compound	symmetry	functional	remark	result	lab value
Sc-Ni-Pd compound Sc₄Ni₃Pd	R-3m	DFT (r2SCAN)	-	energy above hull 10 meV/atom; cohesive energy 4.84 eV/atom; states at Fermi level 0.66 per eV per atom; unenhanced Sommerfeld coefficient 12.56 mJ/(mol K²); density 5.93 g/cm³	-
Co-Ni-Sn compound CoNiSn₄	P4/mmm	DFT (r2SCAN)	-	energy above hull 18 meV/atom; cohesive energy 3.79 eV/atom; states at Fermi level 0.28 per eV per atom; unenhanced Sommerfeld coefficient 3.90 mJ/(mol K²); density 8.37 g/cm³; formation energy with spin-orbit coupling -0.049 eV/atom	-
LaCuAs2	Fmm2	DFT (r2SCAN)	-	energy above hull 0.0 meV/atom; cohesive energy 4.39 eV/atom; states at Fermi level 0.17 per eV per atom; unenhanced Sommerfeld coefficient 1.64 mJ/(mol K²); density 6.98 g/cm³	-
CaLa3Ge2	Pmc21	DFT (r2SCAN)	-	energy above hull 78 meV/atom; cohesive energy 4.29 eV/atom; states at Fermi level 0.46 per eV per atom; unenhanced Sommerfeld coefficient 6.48 mJ/(mol K²); density 5.55 g/cm³	-
HfTi₂C₂ (hafnium titanium carbide)	P3m1	PBEsol+DMFT	-	electronic heat capacity coefficient γ 3.795 mJ/(mol K²)	-
Tb₂OS₂	P2₁/c	DFT (r2SCAN)	-	vibrational entropy (50 K) 13.5 J/(mol K); vibrational entropy (100 K) 44.5 J/(mol K); vibrational entropy (200 K) 101.0 J/(mol K); vibrational entropy (298 K) 143.0 J/(mol K); vibrational entropy (600 K) 224.5 J/(mol K); vibrational entropy (1000 K) 287.0 J/(mol K)	-
HfGeSe	P4/nmm	DFT (r2SCAN)	-	energy above hull 0.0 meV/atom; cohesive energy 5.30 eV/atom; states at Fermi level 0.11 per eV per atom; unenhanced Sommerfeld coefficient 0.78 mJ/(mol K²); density 9.71 g/cm³; formation energy with spin-orbit coupling -1.041 eV/atom	density 9.8 g/cm³ (tetragonal, X-ray density from lattice parameters)
Sr₂Rh₃CuSb₄ (strontium rhodium copper antimonide)	P-4m2	DFT (r2SCAN)	-	energy above hull 47 meV/atom; cohesive energy 4.10 eV/atom; states at Fermi level 0.49 per eV per atom; unenhanced Sommerfeld coefficient 11.4 mJ/(mol K²); density 7.72 g/cm³; formation energy with spin-orbit coupling -0.696 eV/atom	-
alpha-Gd₂S₃	-	DFT (r2SCAN)	-	vibrational entropy (50 K) 17.0 J/(mol K); vibrational entropy (100 K) 53.5 J/(mol K); vibrational entropy (200 K) 117.0 J/(mol K); vibrational entropy (298 K) 162.0 J/(mol K); vibrational entropy (600 K) 245.5 J/(mol K); vibrational entropy (1000 K) 308.5 J/(mol K)	-
amorphous zirconium-copper-aluminum-nickel (55 at.% Zr, 30 at.% Cu, 10 at.% Al and 5 at.% Ni)	-	DFT (r2SCAN)	a learned potential made the glass	states at Fermi level 0.85 per eV per atom; bare Sommerfeld coefficient 2.4 ×10⁻⁴ k_B/K per atom	-
CuMgScSe₃ (copper magnesium scandium selenide)	Cmcm	DFT (r2SCAN)	-	vibrational entropy (50 K) 27.6 J/(mol K); vibrational entropy (100 K) 83.4 J/(mol K); vibrational entropy (200 K) 168.6 J/(mol K); vibrational entropy (298 K) 224.4 J/(mol K); vibrational entropy (600 K) 326.4 J/(mol K); vibrational entropy (1000 K) 402.6 J/(mol K)	-
Ir-Co-Ni compound Ir₅CoNi₂	I4/mmm	PBEsol+DMFT	-	electronic heat capacity coefficient γ 47.936 mJ/(mol K²)	-
co-substituted AuAl (Pt on 1/12 Au sites, Pb on 4/12 Al sites)	-	DFT (r2SCAN)	it fails the test of stability	volume change on forming from the elements 3.58 %; heat of formation -0.313 eV/atom; energy above competing phases 0.055 eV/atom	-
Y₂PtGe₆ (yttrium platinum germanide)	Amm2	DFT (r2SCAN)	-	energy above hull 94 meV/atom; cohesive energy 4.70 eV/atom; states at Fermi level 0.23 per eV per atom; unenhanced Sommerfeld coefficient 4.86 mJ/(mol K²); density 7.41 g/cm³; formation energy with spin-orbit coupling -0.563 eV/atom	-
Cu₃SbF₁₂	Im-3m	DFT (r2SCAN)	-	energy above hull 71 meV/atom; cohesive energy 3.51 eV/atom; states at Fermi level 0.37 per eV per atom; unenhanced Sommerfeld coefficient 14.1 mJ/(mol K²); density 3.86 g/cm³; formation energy with spin-orbit coupling -1.956 eV/atom	-
LaPtAl₂Si (lanthanum platinum aluminum silicide)	I4mm	DFT (r2SCAN)	-	energy above hull 0.0 meV/atom; cohesive energy 5.33 eV/atom; states at Fermi level 0.25 per eV per atom; unenhanced Sommerfeld coefficient 3.00 mJ/(mol K²); density 7.08 g/cm³; formation energy with spin-orbit coupling -1.032 eV/atom	-